With rVV10, we obtain for Ge3S2Se4 (P3m1) a lowest optical phonon frequency at Γ (imaginary shown as negative) of 20.04 1/cm.

Calculations on Mg2Pt6B (Fm-3m) with hybrid DFT (HSE06) yield a lowest optical phonon frequency at Γ (imaginary shown as negative) of 54.11 1/cm.

With DFT (r2SCAN), we obtain for Na3LuBr6 (R3) a lowest optical phonon frequency at Γ (imaginary shown as negative) of 49.84 1/cm, a ⟨ε_∞⟩ of 2.904, a zero-frequency electronic refractive index (directional average) of 1.704 and an extraordinary minus ordinary refractive index of 0.004.

Calculations on Zr2S2SeTe (P3m1) (+1.5% biaxial strain in the (0001) plane) with r2SCAN+D3(BJ) yield a lowest optical phonon frequency at Γ (imaginary shown as negative) of 25.69 1/cm.

Calculations on ordered ScSe0.2S0.8 (R-3m) with MACE-MPA-0 (machine-learned potential) yield a lowest optical phonon frequency at Γ (imaginary shown as negative) of 82.85 1/cm.

Calculations on 3R beta-CuCNS (R3m) (+2% uniaxial strain along [11-20], other dimensions held) with DFT (PBEsol) yield a lowest optical phonon frequency at Γ (imaginary shown as negative) of 126.2 1/cm, a ⟨ε_∞⟩ of 4.971 and a zero-frequency electronic refractive index (directional average) of 2.230.

Calculations on CaMgTl2BrCl5 (P1) with DFT (PBEsol) yield a lowest optical phonon frequency at Γ (imaginary shown as negative) of 17.24 1/cm, a ⟨ε_∞⟩ of 3.815 and a zero-frequency electronic refractive index (directional average) of 1.953.

Calculations on ScTe (P63/mmc) (+1.6% biaxial strain in the (0001) plane, other dimensions held) with PET-OMat-S (machine-learned potential) yield a lowest optical phonon frequency at Γ (imaginary shown as negative) of 68.57 1/cm.